{"compound": "NaSrTeF", "space_group": "P4/nmm", "method": "r2SCAN+rVV10", "net magnetic moment [μB per formula unit]": 0.00}
{"compound": "Zr3NbMo4N8", "space_group": "Pm", "method": "r2SCAN", "net magnetic moment [μB per formula unit]": 0.00}
{"compound": "RhPS", "space_group": "Pca21", "method": "r2SCAN", "net magnetic moment [μB per formula unit]": 0.00}
{"compound": "half-Heusler TiNiGe", "space_group": "F-43m", "method": "r2SCAN", "net magnetic moment [μB per formula unit]": 0.00}
{"compound": "Li13Nb16O32", "space_group": "P-3m1", "method": "r2SCAN", "net magnetic moment [μB per formula unit]": 0.00}
{"compound": "Eu2BiSb2", "space_group": "Immm", "method": "PBEsol+U+SOC", "remark": "another spin order may be lower", "net magnetic moment [μB per formula unit]": 13.99}
{"compound": "NaTaF6", "space_group": "Fm-3m", "method": "r2SCAN", "net magnetic moment [μB per formula unit]": 0.00}
{"compound": "ZrMoNi2Ga2", "space_group": "P-62m", "method": "PBE", "net magnetic moment [μB per formula unit]": 0.00}
{"compound": "Mn2Fe2GaGe", "space_group": "P3m1", "method": "r2SCAN", "remark": "the magnetic order is undecided", "net magnetic moment [μB per formula unit]": 2.81}
{"compound": "AgTiF6", "space_group": "C2/m", "method": "r2SCAN+rVV10", "net magnetic moment [μB per formula unit]": 0.00}
{"compound": "UCu2P2O10", "space_group": "C2/m", "method": "HISS", "net magnetic moment [μB per formula unit]": 0.00}
{"compound": "NiPt5Sb", "space_group": "P4/mmm", "method": "r2SCAN", "net magnetic moment [μB per formula unit]": 0.00}